Calculated properties

Formula, Space group, Theory, Result
Li7Sn2, Cmmm, DFT-r2SCAN, single-crystal elastic constant C44 11.9 GPa; single-crystal elastic constant C55 34.3 GPa; single-crystal elastic constant C66 39.7 GPa
monoclinic Mo₂S₃, P2₁/m, DFT-r2SCAN, single-crystal elastic constant C44 67.3 GPa; single-crystal elastic constant C55 73.6 GPa; single-crystal elastic constant C66 67.1 GPa; single-crystal elastic constant C15 9.4 GPa; single-crystal elastic constant C25 14.5 GPa; single-crystal elastic constant C35 18.1 GPa
Ta7Nb2Pd, P-1, DFT-r2SCAN, single-crystal elastic constant C24 0.4 GPa; single-crystal elastic constant C25 -0.5 GPa; single-crystal elastic constant C26 -2.4 GPa; single-crystal elastic constant C34 -1.0 GPa; single-crystal elastic constant C35 -1.6 GPa; single-crystal elastic constant C36 4.6 GPa
Ba3In2Sn2, Immm, DFT-r2SCAN, single-crystal elastic constant C44 15.1 GPa; single-crystal elastic constant C55 16.0 GPa; single-crystal elastic constant C66 26.2 GPa
triclinic C₁₂H₁₀BrNO, P1̄, r²SCAN+rVV10, single-crystal elastic constant C45 2.3 GPa; single-crystal elastic constant C46 -1.0 GPa; single-crystal elastic constant C56 -0.3 GPa
monoclinic Eu₂BN₂I, P2₁/m, DFT-r2SCAN, single-crystal elastic constant C11 57.9 GPa; single-crystal elastic constant C12 34.0 GPa; single-crystal elastic constant C13 25.9 GPa; single-crystal elastic constant C22 77.5 GPa; single-crystal elastic constant C23 18.6 GPa; single-crystal elastic constant C33 58.4 GPa
hexagonal Laves phase Fe₂Sc, P6₃/mmc, DFT-r2SCAN, single-crystal elastic constant C11 199 GPa; single-crystal elastic constant C12 69.4 GPa; single-crystal elastic constant C13 70.0 GPa; single-crystal elastic constant C33 194 GPa; single-crystal elastic constant C44 42.7 GPa
tetragonal Sn₆Ru₄Ca, I4̄2m, DFT-r2SCAN, single-crystal elastic constant C11 192 GPa; single-crystal elastic constant C12 80.8 GPa; single-crystal elastic constant C13 88.2 GPa; single-crystal elastic constant C33 190 GPa; single-crystal elastic constant C44 66.0 GPa; single-crystal elastic constant C66 45.1 GPa